1. CsCe2US8 in P-1: r²SCAN+rVV10 net moment per formula unit 0.00 μB
2. titanium vanadium gallium nitride TiVGaN in P-3m1: r2SCAN magnetic moment 0.00 μB/formula unit
3. SmRh$_{2}$Sn intermetallic in Fm-3m: PBE (remark: 4f moments left out) total spin moment per formula unit 0.00 μB
4. lutetium osmium silicide LuOs$_{2}$Si$_{2}$ in I4/mmm: PBEsol net magnetic moment per formula unit 0.00 μB
5. Cd2Se3S in Pc: r²SCAN+rVV10 magnetic moment 0.00 μB/formula unit
6. Ti$_{6}$FeRh intermetallic in I4/mmm: r2SCAN net magnetic moment 0.62 μB/formula unit
7. MnRhTeO$_{6}$ in P-31c: r²SCAN+U net moment 4.00 μB/formula unit
8. L10 FePt in P4/mmm: PBEsol total magnetic moment per formula unit 3.19 μB